DFT results

Compound, Space group, Method, Result
PdSiTe4, "C2/m, No. 12", r2SCAN+rVV10, ε2^inter(0.5 eV) 16; ε2^inter(0.75 eV) 21; ε2^inter(1 eV) 33; ε2^inter(1.25 eV) 37; ε2^inter(1.5 eV) 27; ε2^inter(2 eV) 25
Mn2Fe4Al2C, "P4/mmm, No. 123", r2SCAN meta-GGA, ε2^inter(3 eV) 12; ε2^inter(5 eV) 7.6
MgIr2Ga, Fm-3m, r2SCAN meta-GGA, ε2^inter(3 eV) 13; ε2^inter(5 eV) 6.7
La2RuZn3, "R-3m, No. 166", r2SCAN meta-GGA, ε2^inter(0.5 eV) 85; ε2^inter(0.75 eV) 40; ε2^inter(1 eV) 39; ε2^inter(1.25 eV) 38; ε2^inter(1.5 eV) 26; ε2^inter(2 eV) 22
CaCu4Si2, I4/mcm, r2SCAN meta-GGA, ε2^inter(0.5 eV) 35; ε2^inter(0.75 eV) 23; ε2^inter(1 eV) 17; ε2^inter(1.25 eV) 11; ε2^inter(1.5 eV) 11; ε2^inter(2 eV) 11
Ba2MgReN4, "P2_1/m, No. 11", r2SCAN meta-GGA, ε2^inter(3 eV) 0.71; ε2^inter(5 eV) 5.2
Ti2VB2, Immm, r2SCAN meta-GGA, ε2^inter(0.5 eV) 56; ε2^inter(0.75 eV) 53; ε2^inter(1 eV) 35; ε2^inter(1.25 eV) 25; ε2^inter(1.5 eV) 21; ε2^inter(2 eV) 20
TiWIr6, "P4/mmm, No. 123", r2SCAN meta-GGA, ε2^inter(0.5 eV) 15; ε2^inter(0.75 eV) 27; ε2^inter(1 eV) 29; ε2^inter(1.25 eV) 44; ε2^inter(1.5 eV) 38; ε2^inter(2 eV) 50